DFT results

the vanadium molybdenum nitride VMoN2 (#25) was studied in PET-MAD-S 1.6 (machine-learned potential), where its unit cell volume (4 atoms) equals 37.29 Å³ and its volume per atom equals 9.323 Å³.
Within r²SCAN, the lithium manganese titanium oxide LiMnTiO4 (#95) is found to have a unit cell volume of 293.7 Å³ and a number of atoms in the cell of 28.
Within PET-OMat-S (machine-learned potential), Cu2ZnTiS2Se2 (Fmm2) is found to have a unit cell volume of 665.2 Å³ and a number of formula units Z of 4.
Within MACE-MPA-0 (machine-learned potential), the lead magnesium tin telluride PbMgSn2Te4 (#65) is found to have a volume of the unit cell (16 atoms) of 510.5 Å³.
ZrAsS (#71) was studied in r²SCAN+rVV10, where its volume of the unit cell (12 atoms) equals 229.9 Å³.
Within r²SCAN+D3(BJ), C4H8N10O8 (#2) is found to have a volume of the unit cell of 283.8 Å³, a number of formula units Z of 1 and a volume per atom of 9.460 Å³.
Zn4ZrP2Bi2 (#123) was studied in GGA-PBEsol, where its cell volume (Z = 1) equals 197.7 Å³.
Within r²SCAN, MgCd3SSe3 (P1) is found to have a cell volume of 218.5 Å³ and a number of formula units Z of 1.
Rb2SiI6 (#225) was studied in r²SCAN+rVV10, where its volume of the unit cell (36 atoms) equals 1406 Å³.
Within r²SCAN+rVV10, La4NTe4 (#215) is found to have a unit cell volume of 279.0 Å³, a number of atoms in the cell of 9 and a volume per atom of 31.00 Å³.
Within r²SCAN, Mo is found to have a unit cell volume (2 atoms) of 31.36 Å³.
CuSO4 (#2) was studied in r²SCAN, where its cell volume V equals 149.6 Å³ and its number of formula units Z equals 2.